1. melt-quenched amorphous Al2O3, Se-on-O substitution (Se_O), site average: HSE (remark: this method missed its lab check; a learned potential made the glass) vertical level position in the gap measured from E_V, charge change +2 to +1 4.59 eV, unrelaxed charge transition level, energy below E_CBM, +2 → +1 in the +2 geometry 0.87 eV, vertical level position in the gap measured from E_V, charge change +1 to 0 3.36 eV, unrelaxed charge transition level, energy below E_CBM, +1 → 0 in the +1 geometry 2.10 eV, vertical level position in the gap measured from E_V, charge change 0 to +1 0.28 eV, unrelaxed charge transition level, energy below E_CBM, 0 → +1 in the 0 geometry 5.18 eV
2. melt-quenched amorphous La2Si2O7, Ni-on-Si substitution (Ni_Si), site average: HSE (remark: this method missed its lab check; a learned potential made the glass) vertical level position in the gap measured from E_V, charge change -1 to 0 -0.01 eV, unrelaxed charge transition level, energy below E_CBM, -1 → 0 in the -1 geometry 5.89 eV, vertical level position in the gap measured from E_V, charge change -1 to -2 3.85 eV, unrelaxed charge transition level, energy below E_CBM, -1 → -2 in the -1 geometry 1.98 eV
3. melt-quenched amorphous Ta2O5, Eu-on-Ta substitution (Eu_Ta), site average: HSE (remark: this method missed its lab check; a learned potential made the glass) vertical level position in the gap measured from E_V, charge change 0 to -1 4.54 eV, unrelaxed charge transition level, energy below E_CBM, 0 → -1 in the 0 geometry 0.35 eV, vertical level position in the gap measured from E_V, charge change -2 to -3 4.88 eV, unrelaxed charge transition level, energy below E_CBM, -2 → -3 in the -2 geometry 0.01 eV, vertical level position in the gap measured from E_V, charge change -3 to -2 2.99 eV, unrelaxed charge transition level, energy below E_CBM, -3 → -2 in the -3 geometry 1.89 eV
4. amorphous ZrSiO4, interstitial Ag, mean over sites: HSE (remark: this method missed its lab check; a learned potential made the glass) vertical level position in the gap measured from E_V, charge change 0 to -1 5.39 eV, unrelaxed charge transition level, energy below E_CBM, 0 → -1 in the 0 geometry 0.21 eV, vertical level position in the gap measured from E_V, charge change -1 to 0 3.01 eV, unrelaxed charge transition level, energy below E_CBM, -1 → 0 in the -1 geometry 2.60 eV
5. melt-quenched amorphous SnO2, H-on-O substitution (H_O), site average: HSE (remark: this method missed its lab check; a learned potential made the glass; only 1 of 6 sites gave a value) vertical level position in the gap measured from E_V, charge change -1 to 0 1.64 eV, unrelaxed charge transition level, energy below E_CBM, -1 → 0 in the -1 geometry 0.56 eV
6. melt-quenched amorphous Hf2Si2N2O5, B-on-Si substitution (B_Si), site average: HSE (remark: this method missed its lab check in oxides; a learned potential made the glass; only 2 of 6 sites gave a value) vertical level position in the gap measured from E_V, charge change -1 to 0 0.01 eV, unrelaxed charge transition level, energy below E_CBM, -1 → 0 in the -1 geometry 4.24 eV